Computed values

* Pt2BaSb2 in P21/m, no. 11: r²SCAN unit-cell volume (10 atoms) 243.5 Å³
* NiPt2Fe in P4/mmm, no. 123: GGA-PBEsol unit-cell volume 52.72 Å³, number of formula units Z 1
* W2Ti2CN in I-4m2, no. 119: SevenNet-l3i5 (machine-learned potential) unit-cell volume (12 atoms) 149.7 Å³
* thallium antimony ditelluride (TlSbTe2) in C2/m, no. 12: r²SCAN unit-cell volume 273.6 Å³, number of atoms in the cell 8
* In2NCl in P3m1, no. 156: rVV10 unit-cell volume (Z = 4) 387.6 Å³
* TmKCl4 in C2/c, no. 15: r2SCAN+rVV10 unit-cell volume (24 atoms) 756.0 Å³, volume per atom 31.50 Å³
* InMnVF6 in P312: GGA-PBEsol unit-cell volume 148.2 Å³, number of formula units Z 1
* RbAcSn2Br8 in P-1: r2SCAN+rVV10 unit-cell volume (12 atoms) 456.6 Å³
* Ta3Ti in C2/m, no. 12: EAM (force field) unit-cell volume (Z = 2) 143.2 Å³
* CuAuSn in I4/mmm: PET-MAD-S 1.6 (machine-learned potential) unit-cell volume 218.1 Å³, number of atoms in the cell 12
* pyrite copper disulphide: r²SCAN unit-cell volume (12 atoms) 193.6 Å³
* MgB2Br8 in P-3m1: PET-OMat-S+D3(BJ) (machine-learned potential) unit-cell volume (11 atoms) 331.3 Å³, volume per atom 30.12 Å³